Simulation summary

Task: estimate the r2SCAN+U result for RhTiF6 (P-1).
Answer: second-order elastic constant C24 -14.4 GPa, second-order elastic constant C25 11.4 GPa, second-order elastic constant C26 -2.6 GPa, second-order elastic constant C34 10.7 GPa, second-order elastic constant C35 -7.2 GPa and second-order elastic constant C36 -4.6 GPa